Calculated properties

Compound  Symmetry  Method  Result
BiCr$_2$GeO$_8$  Cmmm  r²SCAN  Curie point 176 K; MFA critical temperature T$_c$ 306 K; Curie–Weiss θ 306 K; bandwidth of the spin-wave dispersion 111 meV
Sr$_3$RhTi$_2$O$_9$  P4/mmm  r²SCAN  Curie point 280 K; MFA critical temperature T$_c$ 699 K; Curie–Weiss θ 699 K; bandwidth of the spin-wave dispersion 738 meV
Cs2CrH4F10  P21/c  r2SCAN+U  Curie point 0.20 K; MFA critical temperature T$_c$ 0.27 K; Curie–Weiss θ 0.27 K; bandwidth of the spin-wave dispersion 0.13 meV; spin wave stiffness parameter D$_{sw}$ 0.49 meV Å²; exchange stiffness constant 0.00 pJ/m
Cs$_2$ScV$_3$F$_{12}$  R$\bar{3}$m  r²SCAN  Curie point 79 K; MFA critical temperature T$_c$ 208 K; Curie–Weiss θ 208 K; bandwidth of the spin-wave dispersion 61 meV; exchange stiffness constant 0.23 pJ/m
Cs$_2$LiCrO$_4$  Cc  r2SCAN+U  Curie point 6.9 K; MFA critical temperature T$_c$ 11 K; Curie–Weiss θ 11 K; bandwidth of the spin-wave dispersion 9.1 meV; spin wave stiffness parameter D$_{sw}$ 17 meV Å²; exchange stiffness constant 0.05 pJ/m
Mg(VO)$_4$(PO$_4$)$_4$  P1  r2SCAN+U  Curie point 0.92 K; MFA critical temperature T$_c$ 5.7 K; Curie–Weiss θ 5.6 K; bandwidth of the spin-wave dispersion 5.5 meV
Fr$_2$AgF$_4$  Cmce  r²SCAN  Curie point 18 K; MFA critical temperature T$_c$ 72 K; Curie–Weiss θ 72 K; bandwidth of the spin-wave dispersion 89 meV